Computed values

Formula, Space group, Case, Method, Remark, Result
AgRuS3, P2_1/c, -, r2SCAN+rVV10, -, net magnetic moment 0.00 μB/atom
TaW4, I4/m, -, OFR2, -, volume 16.0 Å³/atom
MoTiZr, I4mm, -, DFT-PBEsol, without LO-TO splitting, highest zone-center phonon frequency 243 cm-1
hexagonal lanthanum(III) oxide, -, "Cu_i diffusion, +1 charge state", DFT-HSE06, this method missed its lab check, migration barrier (within the (0 0 1) plane) 0.30 eV
BaMnO6Os, P-31m, -, DFT (LDA), -, net magnetic moment 0.24 μB/atom
BeSiSb2, I-42d, "(110) surface, 8.2 Å film", DFT-r2SCAN, -, computed band gap 0.20 eV
CuMgO2, Cmmm, -, r2SCAN+U, -, states at the Fermi level 0.23 per eV per atom
(100) monoclinic Nb12O29 surface, -, "top layer a half-occupied layer of O, then Nb, O, a half-occupied layer of O, Nb, O, O, a half-occupied layer of O and Nb", DFT-r2SCAN, -, surface energy 1.07 J/m2